DFT results

crystal, space group, method, first-order pressure coefficient of the electronic gap [meV/GPa], calculated derivative of the band gap with respect to ln V [eV], calculated volume deformation potential of the minimum direct band gap [eV], bulk modulus [GPa]
RbIn5S8, C2/m, r2SCAN meta-GGA, 71.2, -3.07, -4.94, 43.1